First-principles data

| Compound | Space group | Case | Method | Remark | Result |
|---|---|---|---|---|---|
| HgCdO2 | C2/m | holes | HSE06 + SOC | - | Seebeck coefficient at 600 K and a carrier concentration of 1e+18 cm⁻³ 799 uV/K; Seebeck coefficient at 600 K and a carrier concentration of 1e+19 cm⁻³ 600 uV/K; Seebeck coefficient at 600 K and a carrier concentration of 1e+20 cm⁻³ 403 uV/K; Seebeck coefficient at 600 K and a carrier concentration of 1e+21 cm⁻³ 210 uV/K |
| ordered MgSnAs0.5P1.5 | C2, No. 5 | conduction-band electrons | r2SCAN + SOC | - | Seebeck coefficient at 600 K and a carrier concentration of 1e+18 cm⁻³ -402 uV/K; Seebeck coefficient at 600 K and a carrier concentration of 1e+19 cm⁻³ -235 uV/K; Seebeck coefficient at 600 K and a carrier concentration of 1e+20 cm⁻³ -182 uV/K; Seebeck coefficient at 600 K and a carrier concentration of 1e+21 cm⁻³ -115 uV/K |
| Al4CoPr | Pmma, No. 51 | hole-type charge carriers | r2SCAN + SOC | The undoped crystal's own electrons and holes change the coefficient by 10 μV/K or more up to 10²¹ per cm³ at 300 K, up to 10²¹ at 600 K and up to 10²¹ at 900 K, and the second set's often at heavier doping and lower temperature too. Those values, of which some even have their sign reversed, hang on the overlap, and on giving electrons and holes the same relaxation time. In the DFT code and without spin-orbit coupling, HSE06 gives these bands no gap | Seebeck coefficient at 600 K and a carrier concentration of 1e+18 cm⁻³ -10 uV/K; Seebeck coefficient at 600 K and a carrier concentration of 1e+19 cm⁻³ -10 uV/K; Seebeck coefficient at 600 K and a carrier concentration of 1e+20 cm⁻³ -8 uV/K; Seebeck coefficient at 600 K and a carrier concentration of 1e+21 cm⁻³ 12 uV/K |
| HfIn2S3 | P2_1/m, No. 11 | hole-type charge carriers | r2SCAN + SOC | The undoped crystal's own electrons and holes change the coefficient by 10 μV/K or more up to 10¹⁹ per cm³ at 300 K, up to 10²⁰ at 600 K and up to 10²⁰ at 900 K, and the second set's often at heavier doping and lower temperature too. Those values, of which some even have their sign reversed, hang on the gap, and on giving electrons and holes the same relaxation time. r2SCAN usually makes a gap too narrow. HSE06 gives these bands a gap of 0.11 eV | Seebeck coefficient at 600 K and a carrier concentration of 1e+18 cm⁻³ -20 uV/K; Seebeck coefficient at 600 K and a carrier concentration of 1e+19 cm⁻³ 3 uV/K; Seebeck coefficient at 600 K and a carrier concentration of 1e+20 cm⁻³ 106 uV/K; Seebeck coefficient at 600 K and a carrier concentration of 1e+21 cm⁻³ 24 uV/K |
| C2H3KN8O2 | P-1, No. 2 | hole-type charge carriers | HSE06 + SOC | The holes are so heavy that they may hop rather than move in bands, which the calculation assumes | Seebeck coefficient at 600 K and a carrier concentration of 1e+18 cm⁻³ 742 uV/K; Seebeck coefficient at 600 K and a carrier concentration of 1e+19 cm⁻³ 543 uV/K; Seebeck coefficient at 600 K and a carrier concentration of 1e+20 cm⁻³ 345 uV/K; Seebeck coefficient at 600 K and a carrier concentration of 1e+21 cm⁻³ 144 uV/K |
| HfCaO3 | R-3, No. 148 | conduction-band electrons | HSE06 + SOC | - | Seebeck coefficient at 600 K and a carrier concentration of 1e+18 cm⁻³ -528 uV/K; Seebeck coefficient at 600 K and a carrier concentration of 1e+19 cm⁻³ -335 uV/K; Seebeck coefficient at 600 K and a carrier concentration of 1e+20 cm⁻³ -184 uV/K; Seebeck coefficient at 600 K and a carrier concentration of 1e+21 cm⁻³ -146 uV/K |
| BaYZn3GaO7 | P63mc | holes | r2SCAN + SOC | - | Seebeck coefficient at 600 K and a carrier concentration of 1e+18 cm⁻³ 807 uV/K; Seebeck coefficient at 600 K and a carrier concentration of 1e+19 cm⁻³ 608 uV/K; Seebeck coefficient at 600 K and a carrier concentration of 1e+20 cm⁻³ 410 uV/K; Seebeck coefficient at 600 K and a carrier concentration of 1e+21 cm⁻³ 211 uV/K |
| Sr-celsian (Al2SrSi2O8) | C2/c, No. 15 | conduction-band electrons | HSE06 + SOC | - | Seebeck coefficient at 600 K and a carrier concentration of 1e+18 cm⁻³ -485 uV/K; Seebeck coefficient at 600 K and a carrier concentration of 1e+19 cm⁻³ -290 uV/K; Seebeck coefficient at 600 K and a carrier concentration of 1e+20 cm⁻³ -118 uV/K |
| C2H10Li2N2O8S2 | C2/c, No. 15 | conduction-band electrons | r2SCAN + SOC | - | Seebeck coefficient at 600 K and a carrier concentration of 1e+18 cm⁻³ -598 uV/K; Seebeck coefficient at 600 K and a carrier concentration of 1e+19 cm⁻³ -400 uV/K; Seebeck coefficient at 600 K and a carrier concentration of 1e+20 cm⁻³ -206 uV/K; Seebeck coefficient at 600 K and a carrier concentration of 1e+21 cm⁻³ -55 uV/K |
| SnP3O9 | P312 | electrons | HSE06 + SOC | - | Seebeck coefficient at 600 K and a carrier concentration of 1e+18 cm⁻³ -608 uV/K; Seebeck coefficient at 600 K and a carrier concentration of 1e+19 cm⁻³ -410 uV/K; Seebeck coefficient at 600 K and a carrier concentration of 1e+20 cm⁻³ -217 uV/K; Seebeck coefficient at 600 K and a carrier concentration of 1e+21 cm⁻³ -41 uV/K |
| NbBiBa2O6 | R-3, No. 148 | hole-type charge carriers | HSE06 + SOC | - | Seebeck coefficient at 600 K and a carrier concentration of 1e+18 cm⁻³ 592 uV/K; Seebeck coefficient at 600 K and a carrier concentration of 1e+19 cm⁻³ 396 uV/K; Seebeck coefficient at 600 K and a carrier concentration of 1e+20 cm⁻³ 209 uV/K; Seebeck coefficient at 600 K and a carrier concentration of 1e+21 cm⁻³ 80 uV/K |
| ZnP | Pbca | holes | r2SCAN + SOC | The undoped crystal's own electrons and holes change the coefficient by 10 μV/K or more up to 10¹⁸ per cm³ at 900 K, and the second set's often at heavier doping and lower temperature too. Those values hang on the gap, and on giving electrons and holes the same relaxation time. r2SCAN usually makes a gap too narrow. HSE06 gives these bands a gap of 1.41 eV | Seebeck coefficient at 600 K and a carrier concentration of 1e+18 cm⁻³ 548 uV/K; Seebeck coefficient at 600 K and a carrier concentration of 1e+19 cm⁻³ 351 uV/K; Seebeck coefficient at 600 K and a carrier concentration of 1e+20 cm⁻³ 164 uV/K; Seebeck coefficient at 600 K and a carrier concentration of 1e+21 cm⁻³ 48 uV/K |
| PtLi2F6 | P4_2/mnm, No. 136 | hole-type charge carriers | HSE06 + SOC | The holes are so heavy that they may hop rather than move in bands, which the calculation assumes | Seebeck coefficient at 600 K and a carrier concentration of 1e+18 cm⁻³ 858 uV/K; Seebeck coefficient at 600 K and a carrier concentration of 1e+19 cm⁻³ 659 uV/K; Seebeck coefficient at 600 K and a carrier concentration of 1e+20 cm⁻³ 461 uV/K; Seebeck coefficient at 600 K and a carrier concentration of 1e+21 cm⁻³ 259 uV/K |
| BaSr3Ti4O12 | I4mm | electrons | HSE06 + SOC | - | Seebeck coefficient at 600 K and a carrier concentration of 1e+18 cm⁻³ -616 uV/K; Seebeck coefficient at 600 K and a carrier concentration of 1e+19 cm⁻³ -419 uV/K; Seebeck coefficient at 600 K and a carrier concentration of 1e+20 cm⁻³ -233 uV/K; Seebeck coefficient at 600 K and a carrier concentration of 1e+21 cm⁻³ -110 uV/K |
| alpha-AlNa3H6 | - | conduction-band electrons | r2SCAN + SOC | - | Seebeck coefficient at 600 K and a carrier concentration of 1e+18 cm⁻³ -479 uV/K; Seebeck coefficient at 600 K and a carrier concentration of 1e+19 cm⁻³ -284 uV/K; Seebeck coefficient at 600 K and a carrier concentration of 1e+20 cm⁻³ -116 uV/K |
| TeSe4 | Cc, No. 9 | hole-type charge carriers | HSE06 + SOC | - | Seebeck coefficient at 600 K and a carrier concentration of 1e+18 cm⁻³ 619 uV/K; Seebeck coefficient at 600 K and a carrier concentration of 1e+19 cm⁻³ 420 uV/K; Seebeck coefficient at 600 K and a carrier concentration of 1e+20 cm⁻³ 223 uV/K; Seebeck coefficient at 600 K and a carrier concentration of 1e+21 cm⁻³ 52 uV/K |
| B2 PbS | - | conduction-band electrons | HSE06 + SOC | - | Seebeck coefficient at 600 K and a carrier concentration of 1e+18 cm⁻³ 71 uV/K; Seebeck coefficient at 600 K and a carrier concentration of 1e+19 cm⁻³ 71 uV/K; Seebeck coefficient at 600 K and a carrier concentration of 1e+20 cm⁻³ 69 uV/K; Seebeck coefficient at 600 K and a carrier concentration of 1e+21 cm⁻³ 1 uV/K |
| Sc2SrO4 | Fd-3m, No. 227 | hole-type charge carriers | r2SCAN + SOC | - | Seebeck coefficient at 600 K and a carrier concentration of 1e+18 cm⁻³ 805 uV/K; Seebeck coefficient at 600 K and a carrier concentration of 1e+19 cm⁻³ 607 uV/K; Seebeck coefficient at 600 K and a carrier concentration of 1e+20 cm⁻³ 409 uV/K; Seebeck coefficient at 600 K and a carrier concentration of 1e+21 cm⁻³ 213 uV/K |
| Sr2OI2 | Ibam, No. 72 | hole-type charge carriers | r2SCAN + SOC | - | Seebeck coefficient at 600 K and a carrier concentration of 1e+18 cm⁻³ 682 uV/K; Seebeck coefficient at 600 K and a carrier concentration of 1e+19 cm⁻³ 485 uV/K; Seebeck coefficient at 600 K and a carrier concentration of 1e+20 cm⁻³ 295 uV/K; Seebeck coefficient at 600 K and a carrier concentration of 1e+21 cm⁻³ 130 uV/K |
| NaAsF6 | Fm-3m, No. 225 | hole-type charge carriers | HSE06 + SOC | The holes are so heavy that they may hop rather than move in bands, which the calculation assumes | Seebeck coefficient at 600 K and a carrier concentration of 1e+18 cm⁻³ 893 uV/K; Seebeck coefficient at 600 K and a carrier concentration of 1e+19 cm⁻³ 695 uV/K; Seebeck coefficient at 600 K and a carrier concentration of 1e+20 cm⁻³ 496 uV/K; Seebeck coefficient at 600 K and a carrier concentration of 1e+21 cm⁻³ 297 uV/K |
| Ca2Bi2O5 | P-1 | holes | r2SCAN + SOC | The holes are so heavy that they may hop rather than move in bands, which the calculation assumes | Seebeck coefficient at 600 K and a carrier concentration of 1e+18 cm⁻³ 733 uV/K; Seebeck coefficient at 600 K and a carrier concentration of 1e+19 cm⁻³ 534 uV/K; Seebeck coefficient at 600 K and a carrier concentration of 1e+20 cm⁻³ 336 uV/K; Seebeck coefficient at 600 K and a carrier concentration of 1e+21 cm⁻³ 138 uV/K |
| BaGeB2Se6 | P1, No. 1 | hole-type charge carriers | HSE06 + SOC | - | Seebeck coefficient at 600 K and a carrier concentration of 1e+18 cm⁻³ 678 uV/K; Seebeck coefficient at 600 K and a carrier concentration of 1e+19 cm⁻³ 480 uV/K; Seebeck coefficient at 600 K and a carrier concentration of 1e+20 cm⁻³ 290 uV/K; Seebeck coefficient at 600 K and a carrier concentration of 1e+21 cm⁻³ 128 uV/K |
| SrMgS2O8 | R-3, No. 148 | hole-type charge carriers | HSE06 + SOC | The holes are so heavy that they may hop rather than move in bands, which the calculation assumes | Seebeck coefficient at 600 K and a carrier concentration of 1e+18 cm⁻³ 882 uV/K; Seebeck coefficient at 600 K and a carrier concentration of 1e+19 cm⁻³ 684 uV/K; Seebeck coefficient at 600 K and a carrier concentration of 1e+20 cm⁻³ 486 uV/K; Seebeck coefficient at 600 K and a carrier concentration of 1e+21 cm⁻³ 290 uV/K |
| Ga2ZnS4 | P-42m, No. 111 | conduction-band electrons | HSE06 + SOC | - | Seebeck coefficient at 600 K and a carrier concentration of 1e+18 cm⁻³ -403 uV/K; Seebeck coefficient at 600 K and a carrier concentration of 1e+19 cm⁻³ -215 uV/K; Seebeck coefficient at 600 K and a carrier concentration of 1e+20 cm⁻³ -96 uV/K |
| La2GeWO8 | I-4, No. 82 | hole-type charge carriers | HSE06 + SOC | - | Seebeck coefficient at 600 K and a carrier concentration of 1e+18 cm⁻³ 830 uV/K; Seebeck coefficient at 600 K and a carrier concentration of 1e+19 cm⁻³ 632 uV/K; Seebeck coefficient at 600 K and a carrier concentration of 1e+20 cm⁻³ 433 uV/K; Seebeck coefficient at 600 K and a carrier concentration of 1e+21 cm⁻³ 236 uV/K |
| Hf2ZrNiPd3As4 | Pm | electrons | r2SCAN + SOC | The undoped crystal's own electrons and holes change the coefficient by 10 μV/K or more up to 10²¹ per cm³ at 300 K, up to 10²¹ at 600 K and up to 10²¹ at 900 K, and the second set's often at heavier doping and lower temperature too. Those values hang on the overlap, and on giving electrons and holes the same relaxation time. r2SCAN can close a real gap. HSE06 gives these bands no gap | Seebeck coefficient at 600 K and a carrier concentration of 1e+18 cm⁻³ -3 uV/K; Seebeck coefficient at 600 K and a carrier concentration of 1e+19 cm⁻³ -4 uV/K; Seebeck coefficient at 600 K and a carrier concentration of 1e+20 cm⁻³ -10 uV/K; Seebeck coefficient at 600 K and a carrier concentration of 1e+21 cm⁻³ -42 uV/K |
| NbGaO4 | C2/m, No. 12 | hole-type charge carriers | HSE06 + SOC | - | Seebeck coefficient at 600 K and a carrier concentration of 1e+18 cm⁻³ 806 uV/K; Seebeck coefficient at 600 K and a carrier concentration of 1e+19 cm⁻³ 608 uV/K; Seebeck coefficient at 600 K and a carrier concentration of 1e+20 cm⁻³ 410 uV/K; Seebeck coefficient at 600 K and a carrier concentration of 1e+21 cm⁻³ 213 uV/K |
| AlNa3F6 | Immm, No. 71 | conduction-band electrons | HSE06 + SOC | - | Seebeck coefficient at 600 K and a carrier concentration of 1e+18 cm⁻³ -515 uV/K; Seebeck coefficient at 600 K and a carrier concentration of 1e+19 cm⁻³ -319 uV/K; Seebeck coefficient at 600 K and a carrier concentration of 1e+20 cm⁻³ -140 uV/K |
| MgHgSi2P4 | I-4 | holes | r2SCAN + SOC | - | Seebeck coefficient at 600 K and a carrier concentration of 1e+18 cm⁻³ 754 uV/K; Seebeck coefficient at 600 K and a carrier concentration of 1e+19 cm⁻³ 556 uV/K; Seebeck coefficient at 600 K and a carrier concentration of 1e+20 cm⁻³ 359 uV/K; Seebeck coefficient at 600 K and a carrier concentration of 1e+21 cm⁻³ 170 uV/K |
| Sc2SiO5 | I4_1/amd, No. 141 | hole-type charge carriers | HSE06 + SOC | - | Seebeck coefficient at 600 K and a carrier concentration of 1e+18 cm⁻³ 799 uV/K; Seebeck coefficient at 600 K and a carrier concentration of 1e+19 cm⁻³ 600 uV/K; Seebeck coefficient at 600 K and a carrier concentration of 1e+20 cm⁻³ 403 uV/K; Seebeck coefficient at 600 K and a carrier concentration of 1e+21 cm⁻³ 212 uV/K |
| SnZnCu2Se2S2 | Fmm2, No. 42 | conduction-band electrons | HSE06 + SOC | - | Seebeck coefficient at 600 K and a carrier concentration of 1e+18 cm⁻³ -337 uV/K; Seebeck coefficient at 600 K and a carrier concentration of 1e+19 cm⁻³ -161 uV/K; Seebeck coefficient at 600 K and a carrier concentration of 1e+20 cm⁻³ -87 uV/K |
| ZnCo2Se4 | Fd-3m | holes | r2SCAN + SOC | The undoped crystal's own electrons and holes change the coefficient by 10 μV/K or more up to 10¹⁸ per cm³ at 300 K, up to 10²⁰ at 600 K and up to 10²⁰ at 900 K, and the second set's often at heavier doping and lower temperature too. Those values, of which some even have their sign reversed, hang on the gap, and on giving electrons and holes the same relaxation time. r2SCAN usually makes a gap too narrow. HSE06 gives these bands a gap of 0.91 eV | Seebeck coefficient at 600 K and a carrier concentration of 1e+18 cm⁻³ -142 uV/K; Seebeck coefficient at 600 K and a carrier concentration of 1e+19 cm⁻³ 22 uV/K; Seebeck coefficient at 600 K and a carrier concentration of 1e+20 cm⁻³ 267 uV/K; Seebeck coefficient at 600 K and a carrier concentration of 1e+21 cm⁻³ 106 uV/K |